First-principles data

Calculations on the Yᵢ defect in YAlO₃ (yttrium orthoaluminate) [Pnma, No. 62] with r²SCAN with HSE06 band edges yield a number of singly occupied orbitals in the +3 charge state of 0.00, a number of singly occupied orbitals in the +2 charge state of 1, a number of singly occupied orbitals in the +1 charge state of 0.00, a number of singly occupied orbitals in the 0 charge state of 1, a number of singly occupied orbitals in the -1 charge state of 0.00 and a number of singly occupied orbitals in the -2 charge state of 1.